First-principles data

Zr2SnS2Se4 [P3m1], +2.4% uniaxial strain along [11-20] / rVV10 / softest optical mode frequency at q = 0 (negative if unstable): 20.96 cm-1
rhombohedral YNbP2 [R-3m, no. 166] / DFT-PBEsol / softest optical mode frequency at q = 0 (negative if unstable): 136.8 cm-1
monoclinic CsRb3AuICl2 [Pm, no. 6] / MACE-MPA-0+D3(BJ) (machine-learned potential) / softest optical mode frequency at q = 0 (negative if unstable): 21.25 cm-1
Ba4MnZn3Ge4 [I-42m] / PET-OMat-S (machine-learned potential) / softest optical mode frequency at q = 0 (negative if unstable): 60.54 cm-1